First-principles data

When a film of Nb2Se(100) on BaS(100) is calculated with r2SCAN+rVV10, the minimum distance across the interface d_min is 2.58 Å and the dipole potential step across the interface is 1.86 eV.
When tetragonal GeO2(110) with an InGaAs2(100) [zincblende (110)] overlayer is calculated with r2SCAN+rVV10 with HSE06 band edges, the valence band offset Ev(InGaAs2) − Ev(GeO2) is 2.78 eV and the conduction band offset Ec(InGaAs2) − Ec(GeO2) is -0.412 eV.
We ran r2SCAN on a random alloy of Nb1.25Fe0.75O5 (C2/c) and found that its mixing enthalpy is 48.0 meV atom⁻¹, its interaction parameter Ω is 0.717 eV per shared site, its total spin moment per atom is 0.00 Bohr magnetons per atom, its crystallographic density Dx is 5.18 g/cm^3 and its (V − V_Vegard)/V_Vegard is 0.4 %.
When Y3Fe8Al (R3m) is calculated with r2SCAN, the 11 component of the elastic stiffness tensor in Voigt notation is 167 GPa, the 12 component of the elastic stiffness tensor in Voigt notation is 61.5 GPa, the 13 component of the elastic stiffness tensor in Voigt notation is 55.2 GPa, the 33 component of the elastic stiffness tensor in Voigt notation is 192 GPa, the 44 component of the elastic stiffness tensor in Voigt notation is 39.2 GPa and the 14 component of the elastic stiffness tensor in Voigt notation is -6.9 GPa.